Simulation summary

Y4PdPt3 (Pm)
functional: DFT (r2SCAN)
Im ε_inter at ħω = 3 eV: 13
Im ε_inter at ħω = 5 eV: 7.6

C6H7ClO3 (Pnma)
functional: r²SCAN+rVV10
per-atom electron population of the occupied C(2p) states: 2.5
band center ε_2p − E_VBM of occupied C states: -5.35 eV
per-atom electron population of the occupied H(1s) states: 0.6
band center ε_1s − E_VBM of occupied H states: -5.75 eV
per-atom electron population of the occupied O(2p) states: 4.3
band center ε_2p − E_VBM of occupied O states: -5.25 eV

titanium (0001)/neodymium oxysulfide (0001) interface, coincidence cell 2
functional: r²SCAN+rVV10
remark: this method failed a lab check: work of separation
ideal work of separation: 2.52 J/m²

Sr6Sn2NSe (Fm-3m)
functional: r²SCAN+rVV10
per-atom electron population of the occupied Sn(5s) states: 1.8
E_F-referenced center of mass of the occupied Sn 5s partial DOS: -6.03 eV
per-atom electron population of the occupied Sn(5p) states: 4.1
E_F-referenced center of mass of the occupied Sn 5p partial DOS: -0.57 eV
per-atom electron population of the occupied N(2p) states: 4.9
E_F-referenced center of mass of the occupied N 2p partial DOS: -1.62 eV

kyanite (Al2SiO5) (P-1), antisite Al on the Si sublattice, crystallographic site 2i, (x, y, z) = (0.31, 0.29, 0.67)
functional: DD-RSH-CAM
remark: further charges may be stable
E_ZPL (electron capture, initial charge 0): 7.20 eV
relaxation energy E_rel (electron capture, initial charge 0): 1.84 eV
average phonon energy ⟨ħω⟩ for electron trapping at a defect of charge 0: 76 meV
lower bound on the Huang–Rhys factor S for electron capture in charge state 0: 24.2
classical activation energy for non-radiative electron capture by a centre of charge 0: 3.90 eV
E_em (radiative e⁻ capture, initial charge 0): 5.36 eV

palladium diantimonide (110)/Cu2HgGeS4 (110) interface
functional: r²SCAN+rVV10
remark: this method failed a lab check: work of separation
ideal work of separation: 1.01 J/m²

TiVAlN (P-6m2)
functional: PET-MAD-S 1.6 (machine-learned potential)
volume: 12 Å³ per atom

Ba8AgAu2P (P2/m)
functional: DFT (r2SCAN)
unscreened plasma frequency: 1.40 eV
square root of the mean-square Fermi velocity: 2.39 ×10⁵ m/s
interconnect figure of merit ρλ: 63.6 ×10⁻¹⁶ Ω m²
smallest intraband plasma frequency: 1.19 eV
ω_p,max: 1.61 eV
ρ_0λ along the best axis: 49.1 ×10⁻¹⁶ Ω m²

La3ScMg2 (P4/mmm)
functional: DFT (r2SCAN)
on-site magnetic moment m_Sc: 0.10 μ_B

La3Pt (Pnma)
functional: DFT (r2SCAN)
volume-specific absorption cross-section σ_abs/V of a small sphere in H₂O (400–700 nm): 25 μm²/μm³
volume-specific absorption cross-section σ_abs/V of a small sphere in H₂O (700–1350 nm): 3.9 μm²/μm³

Sr4Bi2O (P2_1/m), p-type transport
functional: r²SCAN + spin-orbit coupling
remark: The undoped crystal's own electrons and holes change the coefficient by 10 μV/K or more up to 10¹⁹ per cm³ at 600 K and up to 10²⁰ at 900 K, and the second set's often at heavier doping and lower temperature too. Those values, of which some even have their sign reversed, hang on the gap, and on giving electrons and holes the same relaxation time. r2SCAN usually makes a gap too narrow. HSE06 gives these bands a gap of 0.14 eV
maximum PF/τ at 300 K with a Seebeck coefficient of at least 100 μV/K in magnitude: 3.1 ×10¹⁰ W/(m K² s)

Ag2Ga2SeS3 (C2), S-site vacancy, Wyckoff position 4c at (0.25, 0.23, 0.29), growth conditions giving the defect its lowest formation energy
functional: r²SCAN with HSE06 band edges
formation energy in the +2 charge state with the Fermi level at the valence band maximum: 0.25 eV
formation energy in the 0 charge state with the Fermi level at the valence band maximum: 1.49 eV
formation energy in the -1 charge state with the Fermi level at the valence band maximum: 3.12 eV
formation energy in the -2 charge state with the Fermi level at the valence band maximum: 5.18 eV

Fe3Ir5 (Cmmm)
functional: r²SCAN+DMFT at 600 K with a fixed double counting
magnetic-ion share of the DMFT DOS at the gap edge where that share is smaller (0 if gapless or if a wide band sets the gap): 0.00 %

Ca3Ni2Si4O14 (C2/c)
functional: r²SCAN+U
shear elastic modulus: 46.7 GPa
modulus of elasticity: 122 GPa
Poisson's ratio σ: 0.31
ρ: 3.63 g/cc
B: 105 GPa
A^U: 0.80

Ba2Ni2O5 (R32)
functional: derived from the RPA on the spins' coupling (on r²SCAN+U's orbitals)
energy gain of the best antiparallel spin arrangement over parallel alignment in the random phase approximation: 93 meV per magnetic atom

RbK3Na4S4 (I4mm)
functional: MS0
remark: doubtful
direction-averaged hole mass m_h (harmonic mean): 1.677 mₑ

BaSrPt (C2/m)
functional: r²SCAN+rVV10
volume-specific absorption cross-section σ_abs/V of a small sphere in H₂O (400–700 nm): 32 μm²/μm³
volume-specific absorption cross-section σ_abs/V of a small sphere in H₂O (700–1350 nm): 10 μm²/μm³

PuRu2Si2 (I4/mmm)
functional: DFT (r2SCAN)
E_f: -0.8 eV per atom

Mg2ScAg (F-43m)
functional: DFT-PBEsol
volume: 20 Å³ per atom

MnB2O4 (C2/c)
functional: r²SCAN+U
E_f: -2.5 eV per atom

Sr2V2O7 (Cmc21)
functional: DFT (r2SCAN)
ρ: 4.65 g/cc

MgZn3Se3Te (P3m1)
functional: DFT-PBEsol
m_e*: 0.11 mₑ

Mg4RuIrGe2 (P-6m2)
functional: PBEsol + spin-orbit coupling
ω_p (E ∥ a): 5.6 eV
ω_p (E ∥ c): 2.4 eV

Cu2ZnMnS4 (I-42m), temperature: 300 K
functional: DFT (r2SCAN)
remark: metallic, and in good metals electrons carry most of the heat; the lattice part leaves out scattering by electrons, so may be too high
κ_L along a in a single 100 nm grain: 4.9 W m⁻¹ K⁻¹
b-axis lattice thermal conductivity of a single 100 nm grain: 4.9 W m⁻¹ K⁻¹
single-grain lattice thermal conductivity κ_l (c axis, 100 nm grain): 4.8 W m⁻¹ K⁻¹

V3RhIr2 (P4/mmm)
functional: DFT (r2SCAN)
net spin moment: 0.3 μB/atom

Ni2Pd3Cu (P4/mmm)
functional: DFT (r2SCAN)
E_f: 0.0 eV per atom

beta-Ga2Se3 (Cc), uniaxially strained by -1% along [001]
functional: DFT (r2SCAN)
largest Se–ligand distance in the first coordination shell: 2.470 Å
⟨ε_⊥⟩: 0.246 %

MgSeO4 (Cmcm), Cr incorporated on the Mg sublattice, in equilibrium with the competing phases the host would decompose into
functional: r²SCAN with HSE06 band edges
remark: further charges may be stable
formation energy in the +2 charge state with the Fermi level at the valence band maximum: -1.63 eV
formation energy in the +1 charge state with the Fermi level at the valence band maximum: -1.23 eV
formation energy in the 0 charge state with the Fermi level at the valence band maximum: 2.57 eV
formation energy in the -1 charge state with the Fermi level at the valence band maximum: 6.56 eV
formation energy in the -2 charge state with the Fermi level at the valence band maximum: 10.68 eV
formation energy in the -3 charge state with the Fermi level at the valence band maximum: 15.93 eV

silver indium telluride (110)/HgCdTe2 (112) [zincblende (110)], coincidence cell 3
functional: r²SCAN+rVV10 with dielectric-dependent hybrid r²SCAN band edges
remark: not checked against measurements
valence-band offset (AgInTe2 minus HgCdTe2): 0.06 eV
conduction-band offset (AgInTe2 minus HgCdTe2): 0.48 eV

Sr4Ta3O10 (I4/mmm)
functional: DFT (r2SCAN)
average Bader volume per Sr atom: 16.8 Å^3
average Bader volume per Ta atom: 9.8 Å^3
average Bader volume per O atom: 13.6 Å^3

WAg5Zn4 (P4/mmm)
functional: HSEsol
calculated E_g: 0.0 eV

MgZnTe2 (P-4m2), Tb incorporated on the Zn sublattice
functional: r²SCAN+rVV10 with HSE06 band edges
remark: further charges may be stable
unpaired electron count excluding 4f shells at charge +1: 0.00
unpaired electron count excluding 4f shells at charge 0: 1